First-principles data

We ran PBEsol+DMFT on cubic vanadium nitride (VN) and found that its electronic heat capacity coefficient γ is 5.936 mJ/(mol K²). In experiments on it, the Sommerfeld coefficient is 8.6 mJ/(mol K²) (B1, low-temperature specific heat). We ran DFT (r2SCAN) on LiGdSi2 [Pnma] and found that its energy above hull is 0.0 meV/atom, its cohesive energy is 4.34 eV/atom, its states at Fermi level is 0.29 per eV per atom, its unenhanced Sommerfeld coefficient is 2.72 mJ/(mol K²) and its density is 4.85 g/cm³. We ran DFT (r2SCAN) on FeSn with 5 of 12 Fe atoms replaced by Pt (remark: it fails the test of stability) and found that its volume change on forming from the elements is -3.85 %, its heat of formation is -0.150 eV/atom and its energy above competing phases is 0.18 eV/atom. When Ta$_3$WSe$_8$ (tantalum tungsten selenide) [No. 8] is calculated with r²SCAN+rVV10, the cohesive energy is 5.44 eV/atom, the states at Fermi level is 0.16 per eV per atom, the unenhanced Sommerfeld coefficient is 4.7 mJ/(mol K²), the density is 8.63 g/cm³ and the formation energy with spin-orbit coupling is -0.851 eV/atom. As measured, W0.25Ta0.75Se2 (alloy, CdCl2 type, R-3m) has a density of 8.79 g/cm³ (powder, X-ray density). We ran PBEsol+DMFT on VSn$_2$Pt$_2$S$_{10}$ (vanadium tin platinum sulfide) [No. 164] (on the lattice of VSn2Pt2Se10) and found that its electronic heat capacity coefficient γ is 59.31 mJ/(mol K²). We ran PET-OMAD-S (machine-learned potential) on t-hafnium oxide (HfO2) (at 5 GPa) and found that its lowest optical phonon at the zone centre (negative if imaginary) is 108.0 cm⁻¹, its mean linear thermal expansion coefficient at 300 K is 10.81 10⁻⁶/K, its thermal expansion coefficient across the c axis at 300 K is 9.180 10⁻⁶/K, its thermal expansion coefficient along the c axis at 300 K is 14.09 10⁻⁶/K, its mean Grüneisen parameter at 300 K is 2.315 and its heat capacity at constant pressure at 300 K is 57.84 J/(mol K). As measured, HfO2 (phase not stated) at ambient pressure has a linear thermal expansion coefficient of 6.8 10⁻⁶/K, a linear thermal expansion coefficient of 6.45 10⁻⁶/K (293 to 1973 K), a linear thermal expansion coefficient of 6.5 10⁻⁶/K and a heat capacity of 60.3 J/(mol K) (298 K). We ran PBEsol+DMFT on TiNi$_2$Si$_2$ (titanium nickel silicide) [No. 139] (at 10 GPa) and found that its electronic heat capacity coefficient γ is 9.245 mJ/(mol K²). We ran r²SCAN+rVV10, harmonic, at constant volume on Zn3BeTe4 [P63mc] and found that its harmonic heat capacity at 298 K by r2SCAN is 186.4 J/(mol K). When the intermetallic PdSn(10$\bar{1}$0) surface [No. 194] (3.5 Å film) is calculated with PBEsol+DMFT, the electronic heat capacity coefficient γ is 2.460 mJ/(mol K²). When intermetallic Rh$_3$CoGa$_4$ [No. 123] is calculated with PBEsol+DMFT, the electronic heat capacity coefficient γ is 10.864 mJ/(mol K²). When Ag2CuGeS4 [I-4] is calculated with DFT (r2SCAN), the energy above hull is 18 meV/atom, the cohesive energy is 3.46 eV/atom, the states at Fermi level is 0.85 per eV per atom, the unenhanced Sommerfeld coefficient is 16.08 mJ/(mol K²) and the density is 4.81 g/cm³. We ran r²SCAN+rVV10 on iodosyl trifluoride (IOF3) [No. 19] and found that its isochoric heat capacity (50 K) is 29.0 J/(mol K), its isochoric heat capacity (100 K) is 55.5 J/(mol K), its isochoric heat capacity (200 K) is 86.0 J/(mol K), its isochoric heat capacity (298 K) is 101.5 J/(mol K), its isochoric heat capacity (600 K) is 117.5 J/(mol K) and its isochoric heat capacity (1000 K) is 122.0 J/(mol K).